{"formula": "hexagonal ScHf₅", "sg": "P6̄2m, no. 189", "xc": "r²SCAN", "electrons outside the atoms per formula unit": 0.05}
{"formula": "tetragonal Sc₅Ga₂Sb", "sg": "I4/mcm, no. 140", "xc": "r²SCAN", "electrons outside the atoms per formula unit": 0.24}
{"formula": "orthorhombic LiMg₃Zn", "sg": "Cmcm, no. 63", "xc": "r²SCAN", "electrons outside the atoms per formula unit": 0.20}